First-principles data

SrCaCr2O8 (I-4m2) / r2SCAN shifted to the HSE06 gap / direct absorption onset at α = 1 μm⁻¹ 3.98 eV / computed blueshift of the absorption onset from the bandgap 0.19 eV / direct absorption onset at α = 10 μm⁻¹ 4.30 eV / direct optical absorption coefficient α at λ = 589 nm 0.00 per μm / maximum theoretical PV efficiency for a 0.5-micrometer-thick absorber (direct absorption only) 0.0 %
C₁₈H₁₂N₂O₄Zn (P1̄, No. 2) / r2SCAN+rVV10 shifted to the HSE06 gap / direct absorption onset at α = 1 μm⁻¹ 4.26 eV / computed blueshift of the absorption onset from the bandgap 0.30 eV / direct absorption onset at α = 10 μm⁻¹ 4.90 eV / direct optical absorption coefficient α at λ = 589 nm 0.00 per μm / maximum theoretical PV efficiency for a 0.5-micrometer-thick absorber (direct absorption only) 0.0 %
Mn₂VO₅H (Pnma, No. 62) / r2SCAN+U shifted to the HSE06 gap / direct absorption onset at α = 1 μm⁻¹ 2.88 eV / computed blueshift of the absorption onset from the bandgap 0.08 eV / direct absorption onset at α = 10 μm⁻¹ 3.07 eV / direct optical absorption coefficient α at λ = 589 nm 0.00 per μm / maximum theoretical PV efficiency for a 0.5-micrometer-thick absorber (direct absorption only) 6.0 %
K₃Cu(CN)₄ (potassium tetracyanidocuprate(I)) (R3c, No. 161) / r2SCAN shifted to the HSE06 gap / direct absorption onset at α = 1 μm⁻¹ 5.63 eV / computed blueshift of the absorption onset from the bandgap 0.03 eV / direct absorption onset at α = 10 μm⁻¹ 5.73 eV / direct optical absorption coefficient α at λ = 589 nm 0.00 per μm / maximum theoretical PV efficiency for a 0.5-micrometer-thick absorber (direct absorption only) 0.0 %